Computed values

Q: What does PET-OMat-S (machine-learned potential) give for Li3Sb (trilithium antimonide) (space group P6_3/mmc, no. 194)?
A: The cell volume V (Z = 2) is 158.5 Å³.

Q: What does DFT (PBEsol) give for CaHgI2 (space group R-3m, no. 166)?
A: The volume of the conventional unit cell (hexagonal axes) is 480.4 Å³, the number of atoms in the cell is 12 and the volume per atom is 40.04 Å³.

Q: What does DFT (PBEsol) give for MgMo3N6V (space group P6_322, no. 182)?
A: The volume of the unit cell is 216.5 Å³, the number of atoms in the cell is 22 and the volume per atom is 9.840 Å³.

Task: estimate the DFT (PBEsol) result for CuSeO3 (cupric selenite) (space group P2_1/m, no. 11).
Answer: unit-cell volume 224.4 Å³ and number of formula units Z 4

Q: What does PET-OMat-S (machine-learned potential) give for Nb4Pd4Si3Ge (space group Pm)?
A: The volume of the unit cell is 186.3 Å³, the number of atoms in the cell is 12 and the volume per atom is 15.53 Å³.

Q: What does r2SCAN+U give for CaNiO4Sc (space group P-1, no. 2)?
A: The cell volume (14 atoms) is 159.7 Å³.

Q: What does r2SCAN meta-GGA give for B2V3W (space group Amm2, no. 38)?
A: The cell volume is 130.6 Å³ and the number of atoms in the cell is 12.

Q: What does PET-OMat-S (machine-learned potential) give for Al4B7GaN12 (space group P3m1, no. 156)?
A: The cell volume V (Z = 1) is 191.1 Å³ and the volume per atom is 7.962 Å³.